First-principles data

We ran r2SCAN+rVV10 on Fm-3m Co2MnSi(111) on I4/mcm CsN3(100) and found that its shortest nearest-neighbor distance across the interface is 1.96 Å. When orthorhombic Si2CN4(100) with a cubic Sc3InN(100) overlayer is calculated with r2SCAN+rVV10, the shortest nearest-neighbor distance across the interface is 2.18 Å and the interfacial dipole energy is -0.982 eV. We ran r2SCAN+rVV10 on R-3 Mo3Te4(10-11) on P2/c ScNbO4(010) and found that its shortest nearest-neighbor distance across the interface is 2.36 Å and its interfacial dipole energy is 0.292 eV. We ran r2SCAN+rVV10 on rhombohedral Ba3Nb2O8(01-12) with a cubic Nb(100) overlayer and found that its shortest nearest-neighbor distance across the interface is 1.96 Å and its interfacial dipole energy is 1.44 eV. We ran r2SCAN+rVV10 on monoclinic As2Se3(010) with a trigonal Sc2C(0001) overlayer and found that its shortest nearest-neighbor distance across the interface is 2.59 Å and its interfacial dipole energy is -0.374 eV. When tetragonal LaOF(100) with a cubic LaMg3(100) overlayer is calculated with r2SCAN+rVV10, the shortest nearest-neighbor distance across the interface is 1.99 Å and the interfacial dipole energy is 2.20 eV. We ran r2SCAN+rVV10 on tetragonal XeIF7(112) with a cubic Cu2O(110) overlayer and found that its shortest nearest-neighbor distance across the interface is 1.88 Å. We ran r2SCAN+rVV10 on tetragonal InGaAs2(100) [zincblende (110)] with a hexagonal Ta3AlC2(0001) overlayer and found that its shortest nearest-neighbor distance across the interface is 2.51 Å and its interfacial dipole energy is 0.698 eV. We ran r2SCAN+rVV10 on hexagonal BeO(11-20) with a hexagonal MnBi(10-11) overlayer and found that its shortest nearest-neighbor distance across the interface is 2.08 Å and its interfacial dipole energy is 0.52 eV. We ran r2SCAN+rVV10 on C2/m Ga4GeO8(20-1) on 6H SiC(10-10) and found that its shortest nearest-neighbor distance across the interface is 1.67 Å and its interfacial dipole energy is 0.40 eV. We ran r2SCAN+rVV10 on R-3c NdAlO3(01-12) on I4/mcm Ba3SiO5(001), fit 3 and found that its shortest nearest-neighbor distance across the interface is 1.89 Å. We ran r2SCAN+rVV10 on P42/nmc Nb4O5(201) on P63/mmc InGaO3(10-10) and found that its shortest nearest-neighbor distance across the interface is 1.93 Å and its interfacial dipole energy is -0.399 eV.